Computed values

According to PET-MAD-S 1.6 (machine-learned potential), ordered InSeTe0.5S0.5 (Cm) (1 + 1 superlattice) has a mean atomic volume of 27.9 A^3/atom.

At the r2SCAN+SOC level, electrons in Cu2HgSiSe4 (Pmn21) (remark: The undoped crystal's own electrons and holes change the coefficient by 10 μV/K or more up to 10¹⁸ per cm³ at 600 K and up to 10¹⁹ at 900 K, and the second set's often at heavier doping and lower temperature too. Those values hang on the gap, and on giving electrons and holes the same relaxation time. r2SCAN usually makes a gap too narrow. HSE06 gives these bands a gap of 1.01 eV) shows a 300 K Seebeck coefficient when doped to 1e+18 carriers per cubic centimeter of -183 μV K⁻¹, a 300 K Seebeck coefficient when doped to 1e+19 carriers per cubic centimeter of -65 μV K⁻¹ and a 300 K Seebeck coefficient when doped to 1e+20 carriers per cubic centimeter of -24 μV K⁻¹.

At the r2SCAN+D3(BJ) level, C17H15NO4 (P1) (+1% biaxial strain in the (001) plane) (remark: doubtful) shows an orientationally averaged effective hole mass (harmonic average) of 6.075 m0.

At the r2SCAN level, a (011) slab of IrInSr2O6 (P2_1/c) (top layer a half-occupied layer of In, then O, from the bulk band edges) shows a surface electron affinity (EA) of 4.29 eV.

According to r2SCAN+rVV10 with HSE06 band edges, a calcium-on-silver antisite in BiAgCa (P6_3mc) (in the growth that favours it most) has a defect formation energy E^f for a mid-gap Fermi level of 1.49 eV.

At the PET-OMat-S (machine-learned potential) level, MgLi2I4 (Cmmm) shows an incompressibility of 15 GPa.

According to r2SCAN, ordered NbGa0.5Al1.5 (R-3m) has a mass density of 5.971 g/cm3, a nearest-neighbor distance averaged over all atoms of 2.682 Å, a lattice parameter a of 5.128 Å, a cell length c of 12.32 Å and a mean distance between the niobium site and the 16 closest atoms of 3.021 Å.

According to Meep, on r2SCAN, BiPd2Ca2 (Immm) has a wire-grid PER at 248 nm of 21.4 dB and a TM transmittance of the wire-grid polarizer at 248 nm of 44 %.

According to r2SCAN, CoPt4Cu5 (P-1) has a cobalt 3d occupation number per atom of 7.5, a Co 3d-band center vs. E_F (occupied states) of -3.08 eV, a platinum 5d occupation number per atom of 9.2, a Pt 5d-band center vs. E_F (occupied states) of -3.27 eV, a copper 3d occupation number per atom of 9.7 and a Cu 3d-band center vs. E_F (occupied states) of -2.49 eV.

At the HSEsol level, Bi2InNaCs2 (Ibam) shows a mean atomic volume of 40.1 A^3/atom.

According to r2SCAN, AlGaAg (P3m1) has an electronic DOS at the Fermi energy of 0.25 per eV per atom.

At the r2SCAN level, WVC (P2_12_12) shows an incompressibility of 306 GPa.

At the r2SCAN+rVV10 with HSE06 band edges level, the BiOBr monolayer/Td-WTe2 interface (remark: this method failed a lab check: a barrier's change between two contacts, against spectra) shows a Φ_Bp of 3.279 eV.

According to r2SCAN+U+rVV10, WRb2OCl5 (I4mm) has a max. atomic-sphere spin moment m_s of 0.33 Bohr magnetons.

At the r2SCAN+SOC level, PtFe4Ti (F-43m) shows a spin-only magnetisation of 1.38 T.

According to HSE06, PdAg2CaF6 (C2/m) has a theoretical min. direct gap of 3.37 eV and a bandgap calculated with spin–orbit coupling (SOC) of 3.33 eV.

According to r2SCAN+U, CuLaSrSbO6 (Pc) has a ΔE_hull of 22 meV per atom, a mass density of 6.55 g/cm3 and a ΔE_f with SOC of -2.439 eV/atom.

According to r2SCAN, AlNi4 (I4/m) has an E_f of -0.29 eV/atom.

At the r2SCAN+U level, Co2Cu4YCaSr4O14 (C2/m) (remark: metallic, and in good metals electrons carry most of the heat) shows a K/G of 2.02, a longitudinal wave speed c_L of 6.17 km s⁻¹, a S-wave velocity V_S of 3.37 km s⁻¹, a v_m of 3.76 km s⁻¹, a Debye temp. of 479 K and a minimum lattice thermal conductivity of 1.3 W/(m·K).

At the mBEEF level, Sr4V3O10 (I4/mmm) (remark: not the ground state; doubtful: it includes the strain energy of another functional's geometry) shows an E_f of -3.02 eV/atom.

According to r2SCAN+rVV10, MgAg(100)/Bi12SiO20(100) (remark: this method failed a lab check: work of separation) has an ideal work of separation (W_sep) of 2.07 J/m^2.

According to r2SCAN, ScY7O12 (C2/c) (at 300 K) has a 3rd-order/2nd-order force ratio in percent for thermal displacements with classical statistics of 14, a percentage contribution of four-phonon processes to the scattering of heat-carrying phonons of 2 and a tunnelling contribution as a percentage of thermal conductivity of 7.

At the r2SCAN level, IrNiW2 (Pmmm) shows a bandgap calculated with spin–orbit coupling (SOC) of 0.00 eV.

According to r2SCAN, Ga2Mn (P4/mmm) has a theoretical electronic band gap of 0.00 eV.

According to PET-OMat-S (machine-learned potential), Al5Ru (P2/m) (remark: without LO-TO splitting) has an ω_max(Γ) of 386 cm⁻¹.

At the HSE06+BSE level, ordered Sc0.25Al0.75N (R3m) (-2.25% biaxial strain in the (11-20) plane) shows a binding energy E_bind of the lowest momentum-direct exciton of 0.531 eV, an energy of the first bright exciton of 3.870 eV and an index of refraction n at a wavelength of 589 nm accounting for electron-hole attraction of 2.358.

According to r2SCAN+rVV10, Bi5Rh2 (C2/c) has a bandgap calculated with spin–orbit coupling (SOC) of 0.00 eV.

At the r2SCAN+SOC level, Cr2ScTlO8 (P-3m1) shows a spin splitting of the valence band of 0.00 meV, a coefficient α of the SOC-induced valence-band spin splitting of 0.00 eV Å, a spin-splitting energy ΔE (CB) of 0.00 meV and a spin-splitting parameter α of the conduction band of 0.00 eV Å.

At the HSE06 level, C15H18ClNO (P-1) shows a theoretical min. direct gap of 4.89 eV and a bandgap calculated with spin–orbit coupling (SOC) of 4.87 eV.

According to r2SCAN, Pd3Pt2Zn3 (Immm) has a theoretical electronic band gap of 0.00 eV.

At the r2SCAN level, Ru7Mo (P-6m2) shows an interband ε_2 at 0.5 eV of 152, an interband ε_2 at 0.75 eV of 71, an interband ε_2 at 1 eV of 51, an interband ε_2 at 1.25 eV of 46, an interband ε_2 at 1.5 eV of 44 and an interband ε_2 at 2 eV of 50.

According to r2SCAN, LaCuO3 (R-3c) (-1.2% uniaxial strain along [11-20]) has an average transverse strain of 0.437 %.